Computed values

compound, space group, functional, remark, magnetic moment [μB per formula unit]
Ca4Zn2NiO2S5, "C2/m, no. 12", DFT-r2SCAN, the magnetic order is undecided, 0.00
LiZnVO4, "Pc, no. 7", DFT-r2SCAN, -, 0.00